Calculated properties

Calculations on Sb-121 Moessbauer spectrometry of CaSbO3 (R3) with r²SCAN yield an average isomer shift relative to InSb of -0.96 mm/s.